Calculated properties

cubic Co17Ni12 (space group I-43m, No. 217)
functional: DFT-r2SCAN
magnetic moment per atom: 1.38 μB/atom

Ca5Bi3 (space group P63/mcm)
functional: r2SCAN+rVV10
mean atomic volume: 32.0 Å³/atom

argyrodite-type Ag7AsS6, on the r2SCAN structure
functional: DD-RSH-CAM with spin-orbit coupling
calculated bandgap: 1.75 eV

Ga substituting for Si at the WSi2(110)/Si(001) interface, 1.12×10¹⁴ per cm²
functional: DFT-r2SCAN
remark: an idealized interface; this method failed its lab check
electron SBH: 0.55 eV
p-type Schottky barrier height: 0.23 eV